Simulation summary

Within r2SCAN+rVV10, a CsCl-type YbPd (111)/hexagonal CdS (0001)A junction (remark: this method failed a lab check: work of separation) is found to have a work of separation of 1.94 J m⁻².
a trigonal GaAsO$_4$ (01-12)/polar orthorhombic ZrO$_2$ (110) junction was studied in r2SCAN+rVV10, where its work of separation equals 1.56 J m⁻² and its closest atomic contact across the interface equals 1.68 Å.
Within r2SCAN+rVV10, Al(001) on AlF3(11−20) (rhombohedral trifluoride structure) (remark: this method failed a lab check: a work of adhesion's change between two substrates) is found to have a work of separation of 0.170 J m⁻², a work of adhesion W$_{ad}$ (at most 2γ_metal) of 0.174 J m⁻² and an equilibrium wetting angle θ$_{eq}$ of 149 deg.
Within r2SCAN+rVV10, a cubic GaAs (100)/tetragonal Cu$_2$CdGeSe$_4$ (001) junction is found to have a work of separation of 1.21 J m⁻², a closest atomic contact across the interface of 2.34 Å and an interface dipole of 0.59 eV.
Within r2SCAN+rVV10, a cotunnite-type BaH$_2$ (100)/cubic KCl (100) junction, fit 2 is found to have a work of separation of 0.252 J m⁻², a closest atomic contact across the interface of 2.62 Å and an interface dipole of 1.32 eV.
a cubic TaC (100)/hexagonal ZrNi$_3$ (10-10) junction was studied in r2SCAN+rVV10, where its work of separation equals 3.22 J m⁻², its closest atomic contact across the interface equals 1.90 Å and its ΔΦ (TaC relative to ZrNi$_3$) equals -1.29 eV.
Within r2SCAN+rVV10, Ir (111) on a WO$_3$ (001) substrate (remark: this method failed a lab check: a work of adhesion's change between two substrates) is found to have a work of separation of 0.74 J m⁻², a work of adhesion W$_{ad}$ (at most 2γ_metal) of 0.74 J m⁻² and an equilibrium wetting angle θ$_{eq}$ of 138 deg.
Within r2SCAN+rVV10, a hexagonal NbAu$_2$ (11-20)/orthorhombic MoO$_3$ (100) junction (remark: this method failed a lab check: work of separation) is found to have a work of separation of 1.41 J m⁻².
a hexagonal WSe$_2$ (0001)/monoclinic Ba$_3$P$_{14}$ (011) junction was studied in r2SCAN+rVV10, where its work of separation equals 0.16 J m⁻², its closest atomic contact across the interface equals 3.02 Å and its interface dipole equals 0.15 eV.
a monoclinic Lu$_2$WO$_6$ (001)/cubic SrZrO$_3$ (110) junction was studied in r2SCAN+rVV10, where its work of separation equals 2.15 J m⁻², its closest atomic contact across the interface equals 1.87 Å and its interface dipole equals 0.30 eV.
I4/mmm Bi2O2Se(101) on Pnma SnS(100) was studied in r2SCAN+rVV10, where its work of separation equals 0.478 J m⁻² and its closest atomic contact across the interface equals 2.21 Å.
Within r2SCAN+rVV10, a hexagonal NiSb (10-11)/orthorhombic Zn$_2$SnO$_4$ (001) [spinel (100)] junction (remark: this method failed a lab check: work of separation) is found to have a work of separation of 1.45 J m⁻².
Within r2SCAN+rVV10, NiAl (110) on an Al-terminated V$_2$AlC (0001) substrate is found to have a work of separation of 3.08 J m⁻², a work of adhesion W$_{ad}$ (at most 2γ_metal) of 3.08 J m⁻², an equilibrium wetting angle θ$_{eq}$ of 57.3 deg and a vertical distance across the interface of 2.16 Å.
a cubic PbSe (111)/orthorhombic SrH$_2$ (001) junction was studied in r2SCAN+rVV10, where its work of separation equals 0.44 J m⁻², its closest atomic contact across the interface equals 2.17 Å and its interface dipole equals 0.99 eV.
a trigonal Si$_3$N$_4$ (10-10)/tetragonal CuBSe$_2$ (101) junction was studied in r2SCAN+rVV10, where its work of separation equals 1.39 J m⁻², its closest atomic contact across the interface equals 1.87 Å and its interface dipole equals 0.53 eV.
an orthorhombic SrCaGe (100)/cubic ZnTe (110) junction was studied in r2SCAN+rVV10, where its work of separation equals 1.30 J m⁻², its closest atomic contact across the interface equals 2.29 Å and its interface dipole equals -2.36 eV.
a cubic SrTiO$_3$ (110)/tetragonal BaTiO$_3$ (110) junction, fit 2 was studied in r2SCAN+rVV10, where its work of separation equals 2.92 J m⁻², its closest atomic contact across the interface equals 1.94 Å and its interface dipole equals 0.115 eV.
a tetragonal AgGaSe$_2$ (103)/tetragonal CuInSe$_2$ (103) junction, fit 2 was studied in r2SCAN+rVV10, where its work of separation equals 1.35 J m⁻² and its closest atomic contact across the interface equals 2.40 Å.
Within r2SCAN+rVV10, Ag(111) on Mo-ended MoB2(0001) (rhombohedral MoB2 structure) is found to have a work of separation of 3.02 J m⁻², a work of adhesion W$_{ad}$ (at most 2γ_metal) of 2.48 J m⁻², an equilibrium wetting angle θ$_{eq}$ of 0 deg and a vertical distance across the interface of 2.32 Å.
an orthorhombic SrSn (001)/orthorhombic Rb$_2$S$_5$ (001) junction was studied in r2SCAN+rVV10 (remark: this method failed a lab check: work of separation), where its work of separation equals 1.57 J m⁻².
Cu (111) on a RhSi (110) substrate was studied in r2SCAN+rVV10, where its work of separation equals 3.06 J m⁻², its work of adhesion W$_{ad}$ (at most 2γ_metal) equals 3.06 J m⁻², its equilibrium wetting angle θ$_{eq}$ equals 49 deg and its vertical distance across the interface equals 1.65 Å.
a hexagonal LiO (10-12)/orthorhombic Mg$_2$SiO$_4$ (100) junction was studied in r2SCAN+rVV10, where its work of separation equals 1.60 J m⁻², its closest atomic contact across the interface equals 1.90 Å and its interface dipole equals 1.20 eV.
CoAl (110) on a W$_2$C (111) substrate was studied in r2SCAN+rVV10, where its work of separation equals 3.48 J m⁻², its work of adhesion W$_{ad}$ (at most 2γ_metal) equals 3.48 J m⁻², its equilibrium wetting angle θ$_{eq}$ equals 73 deg and its vertical distance across the interface equals 1.76 Å.
Within r2SCAN+rVV10, a cubic PbSe (111)/trigonal CaMg$_2$As$_2$ (0001) junction is found to have a work of separation of 0.77 J m⁻², a closest atomic contact across the interface of 2.67 Å and an interface dipole of 0.04 eV.